Computed values

According to DFT-r2SCAN, LaSc4Al5 (space group P4/mmm) has a reflectance at 450 nm of 59 %, a reflectance at 550 nm of 59 %, a reflectance at 633 nm of 60 % and a reflectance at 650 nm of 60 %. According to DFT-r2SCAN, a (110) slab of cadmium aluminum oxide (CdAl4O7) (space group No. 15) (O-terminated, with Al beneath, from the bulk band edges) has a surface electron affinity of 3.2 eV. At the r2SCAN+rVV10 level, amorphous Te-S-Si (45 at.% S and 5 at.% Si, balance Te) (remark: a learned potential made the glass) shows a mean Born charge of S of -1.27 e, a mean Born charge of Si of 2.86 e and a mean Born charge of Te of 0.87 e. At the DFT-HSE06 level, AlB2-type CrB2 (space group P6/mmm) (+0.75% biaxial strain in the (11-20) plane) shows a lowest optical-branch frequency at the BZ center (negative for an imaginary mode) of 414.4 1/cm. At the PBEsol+D3(BJ) level, KSr2O6I (space group No. 148) shows a static relative permittivity of 10. At the DFT-r2SCAN level, intermetallic Ca4Ag3Ga (space group No. 25) shows a σ_abs/V for a small spherical nanoparticle in water at λ = 400–700 nm of 39 μm²/μm³ and a σ_abs/V for a small spherical nanoparticle in water at λ = 700–1350 nm of 5.5 μm²/μm³. At the DFT-r2SCAN level, Rh incorporated on the Ni sublattice in L12 Ni3Fe (space group No. 221) (1-in-24 replacement) shows a DOS within ~0.4 eV of E_F of 0.594 states/eV per atom, a spin polarisation near the Fermi level of -57.85 % and a largest local spin magnetic moment μ_spin of 3.158 μ_B. At the DFT-HSE06 level, Y2ZnNiB2N2 (space group P-4m2) (remark: doubtful: it includes the strain energy of another functional's geometry) shows a formation enthalpy of -1.0 eV atom⁻¹. At the r2SCAN+rVV10 level, Pr5C2Br8 (space group No. 2) (remark: 4f levels left out) shows a formation energy relative to the convex hull of 0.0 meV per atom and a theoretical density of 4.95 g/cm³. At the DFT-r2SCAN level, lutetium(III) hydroxide (Lu(OH)3) (space group No. 148) shows a ⟨V_Bader⟩(Lu) of 12.1 Å3, a ⟨V_Bader⟩(O) of 16.5 Å3 and a ⟨V_Bader⟩(H) of 1.8 Å3. According to r2SCAN+rVV10 with HSE06 band edges, O incorporated on the As sublattice in strontium aluminum arsenide (Sr3Al2As4) (space group No. 15) (at (0.16, 0.08, 0.57), Wyckoff 8f, defect E_form minimized over allowed chemical potentials) (remark: further charges may be stable) has a formation energy in the +1 charge state with the Fermi level at the valence band maximum of 0.77 eV and a formation energy in the -1 charge state with the Fermi level at the valence band maximum of 3.43 eV. At the DFT-r2SCAN level, Ta4SiC2 (space group No. 63) shows a CIELAB lightness L* of 79, a CIELAB a* of -2, a b* of 5 and a metric chroma C*_ab of 5.